First-principles data

At the DFT (r2SCAN) level, ordered K0.75Rb0.25F2 in Immm shows a crystallographic density Dx of 2.903 g cm⁻³, a mean NN distance of 2.212 angstrom, a lattice parameter a of 5.257 angstrom, a unit-cell parameter b of 7.375 angstrom, a lattice parameter c of 10.47 angstrom and an average bond length from Rb to its 10 closest atoms of 2.823 angstrom.

According to DFT (r2SCAN), ZrAlN2 in P4/mmm has a crystallographic density Dx of 5.65 g cm⁻³, a formation energy with respect to competing phases of 513 meV atom⁻¹, an atomisation energy per atom of 5.99 eV atom⁻¹ and a total DOS at the Fermi energy of 0.21 per eV per atom.

At the DFT (r2SCAN) level, ScAuAs2 in P4/nmm shows a crystallographic density Dx of 8.70 g cm⁻³.

At the DFT (r2SCAN) level, Ba3Nb6Si4O26 in P-62m shows a crystallographic density Dx of 4.55 g cm⁻³.

At the r2SCAN+rVV10 level, WSnTiO7 in P21/c shows a crystallographic density Dx of 6.73 g cm⁻³, a formation energy with respect to competing phases of 15 meV atom⁻¹ and an atomisation energy per atom of 6.19 eV atom⁻¹.

At the r2SCAN+rVV10 level, InLaBaS4 in P21/m (remark: elastically unstable) shows a crystallographic density Dx of 4.49 g cm⁻³.

According to r2SCAN+rVV10, glassy S49Se27Ge13Te11 (remark: a learned potential made the glass) has a dens. of 3.397 g cm⁻³, a tensile modulus of 13.016 GPa, an average coordination number Z of 2.283, an average distance between bonded atoms of 2.292 angstrom and a formation energy per atom of -0.029 eV atom⁻¹.

At the DFT (r2SCAN) level, NbZr3O in P4/mbm shows a crystallographic density Dx of 7.08 g cm⁻³, an atomisation energy per atom of 6.41 eV atom⁻¹ and a total DOS at the Fermi energy of 0.719 per eV per atom.